Crystal; Space group; Case; Theory; Remark; Result
Cu2HgSnTe2Se2; C2, monoclinic; -; r2SCAN+rVV10; -; "⟨q_Bader⟩(Cu) 0.32 e; ⟨q_Bader⟩(Hg) 0.26 e; ⟨q_Bader⟩(Sn) 0.97 e; ⟨q_Bader⟩(Te) -0.32 e; ⟨q_Bader⟩(Se) -0.62 e"
Ti2Ni3Zn; P4/mmm, tetragonal; -; r2SCAN; -; "interband ε2 at 0.5 eV 88; interband ε2 at 0.75 eV 49; interband ε2 at 1 eV 26; interband ε2 at 1.25 eV 19; interband ε2 at 1.5 eV 19; interband ε2 at 2 eV 14"
Li4SrBi2; R-3m, rhombohedral; -; r2SCAN; -; "phonon cutoff frequency 388 cm-1; highest long-wavelength LO phonon frequency ωLO 372 cm-1; average phonon frequency 191 cm-1; Debye temp. (from avg. phonon frequency) 367 K; largest phonon DOS gap 24 cm-1; vibrational zero-point energy 35.6 meV per atom"
NaMgP; P4/nmm, tetragonal; -; r2SCAN; -; E_form -0.8 eV per atom
Cu4TiS4; I-42m, tetragonal; electrons; HSE06+SOC; -; "S at carrier concentration 1e+18 cm⁻³ and T = 300 K -607 uV/K; S at carrier concentration 1e+19 cm⁻³ and T = 300 K -409 uV/K; S at carrier concentration 1e+20 cm⁻³ and T = 300 K -219 uV/K; S at carrier concentration 1e+21 cm⁻³ and T = 300 K -64 uV/K"
Ta2ZnC; R3m, rhombohedral; -; PBEsol; -; wavenumber of the lowest-lying optical phonon at the Brillouin zone centre (negative if imaginary) 110.0 cm-1
SrPtSi(1 1 1) surface; P213, cubic; terminated by 3 Sr, with 3 Pt beneath; r2SCAN; -; workfunction 2.4 eV
Sc2MgAl; P4/mmm, tetragonal; -; r2SCAN; -; "unsigned quadrupole coupling constant (QCC) of Mg 3.80 MHz; highest ν_NQR(Mg) 1.14 MHz; electric field gradient Vzz at Al -1.18 ×10²¹ V/m²; ηQ(Al) 0.00; unsigned quadrupole coupling constant (QCC) of Al 4.17 MHz; highest ν_NQR(Al) 1.25 MHz"
CaTi2Ir3; P4/mmm, tetragonal; Ca_i⁰, relative to the pure elements, supercell of 54 atoms; PET-OMat-S (machine-learned potential); -; defect formation energy 5.6 eV
TiW4(1 0 1) surface; I4/m, tetragonal; 8.6 Å slab; PBEsol; -; surface energy γ 3.7 J/m2
Mg2Co3Cu; R-3m, rhombohedral; -; r2SCAN; -; "width of the hyperbolic region 0.00 eV; ⟨ε2^inter⟩ (800–2500 nm) 29"
Cu3TaTeS3; R3m, rhombohedral; 300 K; r2SCAN; -; "size of cubic forces relative to harmonic forces in per cent for classical thermal motion 19; percent 4-phonon contribution to τ⁻¹ of heat-carrying phonons 10; off-diagonal contribution to lattice thermal conductivity in percent 1"
wurtzite aluminum nitride; -; Pd_i migration, neutral charge state; r2SCAN; this method missed its lab check; ΔEm for migration in the (0 0 1) plane 1.08 eV
Ag3SnCl8; C222, orthorhombic; -; r2SCAN+rVV10; -; "nearest-neighbour bond length d(Sn–Cl) 2.44 angstrom; nearest-neighbour bond length d(Ag–Cl) 2.53 angstrom"
BaZnSi3O8; P-1, triclinic; electrons; HSE06+SOC; -; "S at carrier concentration 1e+18 cm⁻³ and T = 900 K -540 uV/K; S at carrier concentration 1e+19 cm⁻³ and T = 900 K -344 uV/K; S at carrier concentration 1e+20 cm⁻³ and T = 900 K -161 uV/K"
HgAsP; P-1; -; r2SCAN+rVV10; -; "shear modulus 11.8 GPa; Young modulus 31.4 GPa; Poisson's ratio 0.33; ρ 7.49 g/cm3; bulk modulus of elasticity 26.2 GPa; elastic anisotropy index Aᵁ 9.0"